DFT results

| crystal | symmetry | theory | r2SCAN electron mean free path at 300 K [nm] |
|---|---|---|---|
| Hf3Ti2PbB8 | P-6m2 | phonons alone in r2SCAN, at 300 K | 24.6 |